Computed values

At the r2SCAN+rVV10 level, Ba₂CdSiF₂ (P6₃/mmc) shows a net magnetic moment of 0.00 μB per formula unit.